Computed values

formula & symmetry & theory & remark & result \\
\hline
a-In–Ge–Te (20 at.% In, 50 at.% Ge and 30 at.% Te) & - & r2SCAN+rVV10 & a learned potential made the glass; its conductivities tend to be high & Cahill-Pohl lower limit to the thermal conductivity at 300 K 0.40 W/mK; Cahill-Pohl minimum thermal conductivity at high temperature 0.42 W/mK; longitudinal acoustic (LA) sound velocity vLA 3.27 km s⁻¹; transverse acoustic velocity 1.84 km s⁻¹ \\
WVNbTi & F-43m & r2SCAN meta-GGA & - & electron-phonon resistivity at 300 K 31.1 μΩ cm \\
Y6Si2C & P21/c & r2SCAN meta-GGA & - & Y 4d contribution to N(EF) in states per eV per Y atom 0.76; Si 3p contribution to N(EF) in states per eV per Si atom 0.12; C 2p contribution to N(EF) in states per eV per C atom 0.090 \\
Ca2MgPd4Ga3 & P-4m2 & r2SCAN meta-GGA & - & formation energy -0.75 eV per atom \\
In2PtRh & P4/mmm & r2SCAN meta-GGA & - & CIE L* 75; CIE 1976 a* coordinate -3; colour coordinate b* 7; CIELAB chroma 8 \\
C12H10O12Pb3 & C2/c & r2SCAN+rVV10 & - & exfoliation energy normalised by in-plane area 26.6 meV Å⁻²; E_exfol/atom 28 meV per atom; IE (monolayer) 6.18 eV \\
InNa6F12 & R-3 & r2SCAN shifted to the HSE06 gap & - & ordinary refractive index at 589 nm 1.48; nc(589 nm) 1.45 \\
VFePd2 & P4/mmm & r2SCAN + spin-orbit coupling & - & V orbital magnetic moment (spin quantization axis along c) -0.027 Bohr magnetons; Pd orbital magnetic moment (spin quantization axis along c) 0.014 Bohr magnetons; orbital moment per V atom (M ∥ a) -0.012 Bohr magnetons \\